Calculated properties

TiRuF$_6$ [R$\bar{3}$], 99Ru Mössbauer spectrum; DFT-r2SCAN; isomer shift at Ru nuclei with respect to a metallic Ru absorber: -1.12 mm/s; Ru quadrupole interaction eQV_zz: 0.10 mm/s; V$_{zz}$(Ru): 1.26 ×10²¹ V/m²; η$_Q$(Ru): 0.00
MoCoRu$_2$ [P4/mmm], 99Ru Mössbauer spectrum; DFT-r2SCAN; isomer shift at Ru nuclei with respect to a metallic Ru absorber: 0.07 mm/s
K$_4$RuO$_5$ [C2], 99Ru Mössbauer spectrum; DFT-r2SCAN; isomer shift at Ru nuclei with respect to a metallic Ru absorber: 0.37 mm/s; Ru quadrupole interaction eQV_zz: -2.00 mm/s; V$_{zz}$(Ru): -25.8 ×10²¹ V/m²; η$_Q$(Ru): 0.50
FeRuIrGa [F-43m], 99Ru Mössbauer spectrum; DFT-r2SCAN; isomer shift at Ru nuclei with respect to a metallic Ru absorber: -0.53 mm/s; Ru quadrupole interaction eQV_zz: 0.00 mm/s
PrRuGe [P4/nmm], 99Ru Mössbauer spectrum; DFT-r2SCAN; isomer shift at Ru nuclei with respect to a metallic Ru absorber: -0.40 mm/s; Ru quadrupole interaction eQV_zz: 0.24 mm/s; V$_{zz}$(Ru): 3.07 ×10²¹ V/m²; η$_Q$(Ru): 0.00
RuRhPd$_2$ [R3m], 99Ru Mössbauer spectrum; DFT-r2SCAN; isomer shift at Ru nuclei with respect to a metallic Ru absorber: -0.06 mm/s; Ru quadrupole interaction eQV_zz: 0.24 mm/s; V$_{zz}$(Ru): 3.06 ×10²¹ V/m²; η$_Q$(Ru): 0.00
Cr2RuSe4 [P-1], 99Ru Mössbauer spectrum; DFT-r2SCAN; isomer shift at Ru nuclei with respect to a metallic Ru absorber: -0.42 mm/s; Ru quadrupole interaction eQV_zz: 0.56 mm/s; V$_{zz}$(Ru): 7.27 ×10²¹ V/m²; η$_Q$(Ru): 0.37
KYRuH$_6$ [F$\bar{4}$3m], 99Ru Mössbauer spectrum; DFT-r2SCAN; isomer shift at Ru nuclei with respect to a metallic Ru absorber: -0.13 mm/s; Ru quadrupole interaction eQV_zz: 0.00 mm/s
La4RuSe2S [P2/m], 99Ru Mössbauer spectrum; r2SCAN+rVV10; isomer shift at Ru nuclei with respect to a metallic Ru absorber: 0.55 mm/s; Ru quadrupole interaction eQV_zz: 0.96 mm/s; V$_{zz}$(Ru): 12.4 ×10²¹ V/m²; η$_Q$(Ru): 0.16
SrRuF6 [P-1], 99Ru Mössbauer spectrum; DFT-r2SCAN; isomer shift at Ru nuclei with respect to a metallic Ru absorber: -0.31 mm/s; Ru quadrupole interaction eQV_zz: 1.73 mm/s; V$_{zz}$(Ru): 22.3 ×10²¹ V/m²; η$_Q$(Ru): 0.05
SrRuZn$_3$ [Pm$\bar{3}$m], 99Ru Mössbauer spectrum; DFT-r2SCAN; isomer shift at Ru nuclei with respect to a metallic Ru absorber: -0.25 mm/s; Ru quadrupole interaction eQV_zz: 0.00 mm/s
Nb$_2$RuAu [P4/mmm], 99Ru Mössbauer spectrum; DFT-r2SCAN; isomer shift at Ru nuclei with respect to a metallic Ru absorber: -0.14 mm/s; Ru quadrupole interaction eQV_zz: -0.11 mm/s; V$_{zz}$(Ru): -1.36 ×10²¹ V/m²; η$_Q$(Ru): 0.00
CaRu(BO$_3$)$_2$ [R$\bar{3}$], 99Ru Mössbauer spectrum; DFT-r2SCAN; isomer shift at Ru nuclei with respect to a metallic Ru absorber: -0.30 mm/s; Ru quadrupole interaction eQV_zz: 1.71 mm/s; V$_{zz}$(Ru): 22.1 ×10²¹ V/m²; η$_Q$(Ru): 0.16
TaRuIrZn [F$\bar{4}$3m], 99Ru Mössbauer spectrum; DFT-r2SCAN; isomer shift at Ru nuclei with respect to a metallic Ru absorber: -0.39 mm/s; Ru quadrupole interaction eQV_zz: 0.00 mm/s
RuPd$_7$ [Fm$\bar{3}$m], 99Ru Mössbauer spectrum; DFT-r2SCAN; isomer shift at Ru nuclei with respect to a metallic Ru absorber: -0.27 mm/s; Ru quadrupole interaction eQV_zz: 0.09 mm/s; V$_{zz}$(Ru): 1.13 ×10²¹ V/m²; η$_Q$(Ru): 0.00
Sc$_8$Ru$_2$Pt [Imm2], 99Ru Mössbauer spectrum; DFT-r2SCAN; isomer shift at Ru nuclei with respect to a metallic Ru absorber: 0.19 mm/s; Ru quadrupole interaction eQV_zz: 0.64 mm/s; V$_{zz}$(Ru): 8.22 ×10²¹ V/m²; η$_Q$(Ru): 0.21
V$_4$RuIr$_5$ [P4/mmm], 99Ru Mössbauer spectrum; DFT-r2SCAN; isomer shift at Ru nuclei with respect to a metallic Ru absorber: -0.14 mm/s; Ru quadrupole interaction eQV_zz: -0.12 mm/s; V$_{zz}$(Ru): -1.49 ×10²¹ V/m²; η$_Q$(Ru): 0.00
Ru4Ir5 [I4/mmm], 99Ru Mössbauer spectrum; DFT-r2SCAN; isomer shift at Ru nuclei with respect to a metallic Ru absorber: -0.08 mm/s; Ru quadrupole interaction eQV_zz: -0.03 mm/s; V$_{zz}$(Ru): -0.43 ×10²¹ V/m²; η$_Q$(Ru): 0.75
Nb$_3$V$_8$Ru [R3m], 99Ru Mössbauer spectrum; DFT-r2SCAN; isomer shift at Ru nuclei with respect to a metallic Ru absorber: -0.06 mm/s; Ru quadrupole interaction eQV_zz: -0.09 mm/s; V$_{zz}$(Ru): -1.21 ×10²¹ V/m²; η$_Q$(Ru): 0.00
La$_2$RuZnC [P4/mmm], 99Ru Mössbauer spectrum; DFT-r2SCAN; isomer shift at Ru nuclei with respect to a metallic Ru absorber: -0.01 mm/s; Ru quadrupole interaction eQV_zz: -2.14 mm/s; V$_{zz}$(Ru): -27.6 ×10²¹ V/m²; η$_Q$(Ru): 0.00